Task: estimate the HISS result for TiMo2NbC2 (Pm, no. 6).
Answer: volume of the conventional unit cell 75.47 Å³ and number of formula units Z 1

Q: What does DFT (PBEsol) give for W5Mn3 (P4/mmm)?
A: The unit cell volume is 110.9 Å³, the number of formula units Z is 1 and the volume per atom is 13.87 Å³.

Task: estimate the r2SCAN meta-GGA result for WNi3Pt (Cm, no. 8).
Answer: conventional cell volume 124.0 Å³ and number of formula units Z 2

Q: What does DFT (PBEsol) give for Pb2ScVO6 (P4/mmm, no. 123)?
A: The unit cell volume (Z = 1) is 124.1 Å³ and the volume per atom is 12.41 Å³.

Task: estimate the r2SCAN+rVV10 result for 1T-VCl2 (P-3m1).
Answer: unit cell volume (3 atoms) 63.27 Å³

Q: What does r2SCAN+rVV10 give for CuInI4 (I-4)?
A: The cell volume is 447.2 Å³ and the number of formula units Z is 2.

Task: estimate the DFT (PBEsol) result for MnRhNiSn (F-43m).
Answer: unit cell volume 227.5 Å³, number of atoms in the cell 16 and volume per atom 14.22 Å³

Q: What does PET-OMAD-S (machine-learned potential) give for Mg2Ge2N3Cl3 (R3, no. 146)?
A: The unit cell volume (hexagonal axes) is 452.1 Å³ and the number of formula units Z is 3.

Q: What does HSE06 hybrid DFT give for Ca4La4IrRu (I4/mmm, no. 139)?
A: The unit-cell volume (20 atoms) is 735.2 Å³.

Q: What does r2SCAN meta-GGA give for CaY2O3Te (P42/mnm)?
A: The volume of the unit cell is 534.0 Å³ and the number of atoms in the cell is 28.

Task: estimate the HSEsol result for Ru3Zn2Ge (P2/m, no. 10).
Answer: volume of the unit cell (6 atoms) 78.42 Å³ and volume per atom 13.07 Å³

Q: What does r2SCAN+rVV10 give for CaLu2ZrTe6 (Fdd2)?
A: The unit-cell volume is 2606 Å³, the number of formula units Z is 8 and the volume per atom is 32.58 Å³.